AgAlO₂ (silver aluminate) (I-42d)
functional: r²SCAN+D3(BJ)-ATM
unit cell volume: 200.7 Å³
number of atoms in the cell: 16

Be1 P2 Sc2 Se1 (P-6m2)
functional: PET-OMat-S (machine-learned potential)
unit cell volume: 134.6 Å³
number of atoms in the cell: 6

B3 Ca4 Li1 N6 (Im-3m)
functional: DFT (r2SCAN)
volume of the unit cell: 355.6 Å³
number of atoms in the cell: 28

Cu3 Mn2 O6 (C2/m)
functional: DFT (r2SCAN)
volume of the unit cell: 270.4 Å³
number of formula units Z: 2

Bi1 Nb1 O6 Pb2 (P4/mmm)
functional: DFT (r2SCAN)
unit cell volume: 151.9 Å³
number of formula units Z: 1
volume per atom: 15.19 Å³

Ni4RhCu7 (P-1)
functional: DFT (r2SCAN)
volume of the conventional unit cell: 136.2 Å³
number of formula units Z: 1

GaSb (Fm-3m)
functional: DFT (r2SCAN)
unit cell volume: 188.8 Å³
number of formula units Z: 4

Sc6Sn2N (P-3m1)
functional: SevenNet-0 (machine-learned potential)
volume of the unit cell: 180.1 Å³
number of formula units Z: 1

Pd2Au4In5Sn3 (P1)
functional: PET-OMAD-S (machine-learned potential)
cell volume V (14 atoms): 305.1 Å³

MgCdZn2S4 (I-4)
functional: r²SCAN+D3(BJ)
volume of the unit cell: 341.4 Å³
number of formula units Z: 2

Al4 Au1 Ni1 Sr2 (Pm)
functional: DFT (PBEsol)
unit cell volume (8 atoms): 171.6 Å³

Ti2MoNi (P4/mmm)
functional: rev-vdW-DF2
volume of the conventional unit cell: 57.96 Å³
number of atoms in the cell: 4

In2 P1 Sb1 (P3m1)
functional: WC
unit-cell volume: 121.3 Å³
number of formula units Z: 1

Ba1 Mg2 O8 P2 (R-3)
functional: PET-OMat-S+D3(BJ) (machine-learned potential)
volume of the unit cell (hexagonal axes, Z = 3): 474.2 Å³
volume per atom: 12.16 Å³

InGaAlSb3 (P3m1)
functional: DFT (PBEsol)
cell volume V: 189.6 Å³
number of atoms in the cell: 6
volume per atom: 31.61 Å³

Hf1 Hg2 Zr3 (P4mm)
functional: DFT (r2SCAN)
conventional cell volume: 133.1 Å³
number of atoms in the cell: 6

Co1 Fe9 Tc3 (P1)
functional: DFT (r2SCAN)
volume of the unit cell (13 atoms): 161.1 Å³

Pb2 S3 Se1 Sn2 (R3m)
functional: PET-OMAD-S (machine-learned potential)
unit-cell volume (hexagonal axes): 607.4 Å³
number of atoms in the cell: 24

Zr4RuAlC2 (P-6m2)
functional: DFT (PBEsol)
cell volume V (Z = 1): 128.6 Å³
volume per atom: 16.07 Å³

ZrTiO₄ (zirconium titanate) (P-3m1)
functional: DFT (LDA)
unit-cell volume: 75.06 Å³
number of atoms in the cell: 6

Ge1 Mn2 Si1 Te6 (R3)
functional: DFT (r2SCAN)
unit-cell volume (hexagonal axes): 889.8 Å³
number of formula units Z: 3

As1 Br1 Cd2 (P3m1)
functional: MACE-MPA-0 (machine-learned potential)
unit-cell volume: 112.5 Å³
number of formula units Z: 1

TlCu3S2 (P21/c)
functional: DFT (r2SCAN)
unit cell volume (24 atoms): 433.0 Å³

Br6 K1 Na2 Pu1 (R3)
functional: r²SCAN+U
cell volume V (hexagonal axes, 30 atoms): 1022 Å³